Simulation summary

Formula & Space group & Functional & Magnesium electric field gradient (V$_{zz}$) [×10²¹ V/m²] & Mg quadrupolar asymmetry parameter η$_{Q}$ & Magnitude of the Mg quadrupole coupling constant [MHz] & max. NQR freq. (Mg) [MHz] & Aluminum electric field gradient (V$_{zz}$) [×10²¹ V/m²] & Al quadrupolar asymmetry parameter η$_{Q}$ \\
\hline
Mg2Pt4AlSi3 & P-4m2 & r2SCAN meta-GGA & 1.38 & 0.28 & 6.63 & 1.96 & -1.19 & 0.00 \\